Simulation summary

With MACE-MPA-0 (machine-learned potential), we obtain for Fe3Co5 (Pmmm) a conventional cell volume (Z = 1) of 92.37 Å³ and a volume per atom of 11.55 Å³. With DFT-PBEsol, we obtain for AlBi2O6Sc (P-6m2, No. 187) a unit cell volume of 136.5 Å³ and a number of atoms in the cell of 10. Calculations on Al6Ta (C2/m, No. 12) with DFT-r2SCAN yield a cell volume V of 228.0 Å³ and a number of formula units Z of 2. Calculations on spinel CdIn2O4 (Fd-3m) with DFT-PBEsol yield a conventional cell volume (Z = 8) of 781.0 Å³. Calculations on Cd2Ga2Sr (I4/mmm, No. 139) with PET-OMAD-S (machine-learned potential) yield a conventional cell volume of 226.9 Å³ and a number of atoms in the cell of 10. Calculations on Au2Sr (Imma, No. 74) with DFT (LDA) yield a unit cell volume of 274.7 Å³, a number of formula units Z of 4 and a volume per atom of 22.89 Å³. With PBE+U, we obtain for Ca4CrO6 (C2/c, No. 15) a conventional cell volume of 557.9 Å³ and a number of atoms in the cell of 44. Calculations on ScNbSe4 (P-6m2) with DFT (LDA) yield a volume of the unit cell (6 atoms) of 129.0 Å³. With DFT-r2SCAN, we obtain for NaCu4Sb2 (R-3m) a unit cell volume (hexagonal axes, Z = 3) of 395.9 Å³. Calculations on Al5Ga3N7P (P3m1, No. 156) with SevenNet-0 (machine-learned potential) yield a volume of the unit cell of 190.9 Å³, a number of atoms in the cell of 16 and a volume per atom of 11.93 Å³. With r2SCAN+rVV10, we obtain for Bi2O5S (P-1, No. 2) a unit cell volume (Z = 4) of 439.7 Å³ and a volume per atom of 13.74 Å³. With HSE12s+SOC, we obtain for Al6MoTi4W (C2/m, No. 12) a volume of the conventional unit cell of 373.2 Å³ and a number of formula units Z of 2. Calculations on Si2TaZr (Pmm2, No. 25) with DFT-PBE yield a volume of the unit cell of 67.90 Å³ and a number of formula units Z of 1. With DFT-r2SCAN, we obtain for CoNb2NiSi2 (R-3m, No. 166) a unit cell volume (hexagonal axes, 18 atoms) of 275.2 Å³ and a volume per atom of 15.29 Å³. Calculations on Sr15CdIn16O40 (P1) with r2SCANh yield a conventional cell volume (72 atoms) of 1109 Å³. With DFT-PBEsol, we obtain for CsVMo2O8 (P-3m1) a unit-cell volume of 220.9 Å³ and a number of atoms in the cell of 12. With rVV10, we obtain for BiSb2ScTe6 (Cm, No. 8) a conventional cell volume of 679.3 Å³ and a number of formula units Z of 2. With BEEF-vdW, we obtain for ordered Mg0.25Hg0.75Te (P-43m, No. 215) a volume of the unit cell of 299.6 Å³, a number of atoms in the cell of 8 and a volume per atom of 37.45 Å³. With EAM (force field), we obtain for Zr3CoAu5Al3 (Imm2) (remark: doubtful: it relaxed to a cell whose proportions differ from the given one's by over 8%) a volume of the conventional unit cell of 447.9 Å³ and a number of formula units Z of 2. With DFT (LDA), we obtain for hexagonal close-packed Al a cell volume (2 atoms) of 31.97 Å³. With rVV10, we obtain for Nb2PdSe5Te (Cm, No. 8) a cell volume of 428.7 Å³ and a number of atoms in the cell of 18. With DFT-r2SCAN, we obtain for Al5Co4Pd (P4/mmm, No. 123) a unit-cell volume of 118.6 Å³ and a number of atoms in the cell of 10. With DFT-r2SCAN, we obtain for Cu3SiS4 (I-42m) a cell volume of 278.6 Å³ and a number of formula units Z of 2. Calculations on MoO4Ta (Cmmm, No. 65) with DFT-PBE yield a unit cell volume (Z = 2) of 144.4 Å³ and a volume per atom of 12.03 Å³. With DFT-r2SCAN, we obtain for Si2Te2TiZr (P4mm, No. 99) (remark: doubtful: it relaxed to a cell whose proportions differ from the given one's by over 8%) a unit cell volume of 132.5 Å³ and a number of formula units Z of 1. Calculations on CuF7KRu (C2/c, No. 15) with DFT-r2SCAN yield a cell volume V of 594.8 Å³, a number of formula units Z of 4 and a volume per atom of 14.87 Å³. With DFT-PBEsol, we obtain for Sc2RuSi2 (C2/m) a cell volume V of 336.0 Å³ and a number of atoms in the cell of 20. Calculations on N2NaTa (R-3m, No. 166) with DFT-r2SCAN yield a conventional cell volume (hexagonal axes, 12 atoms) of 142.7 Å³. Calculations on OTi3 (R32, No. 155) with MACE-MPA-0 (machine-learned potential) yield a unit cell volume (hexagonal axes, 48 atoms) of 651.7 Å³. Calculations on B2AsN (P-4m2) with GFN1-xTB (tight binding) yield a cell volume of 38.25 Å³ and a number of atoms in the cell of 4. With BEEF-vdW, we obtain for Ga3LaZn (I-4m2, No. 119) a cell volume of 206.1 Å³, a number of formula units Z of 2 and a volume per atom of 20.61 Å³. With BEEF-vdW, we obtain for AgAs3Cu2Sr3 (R32, No. 155) a volume of the conventional unit cell (hexagonal axes) of 661.6 Å³ and a number of formula units Z of 3.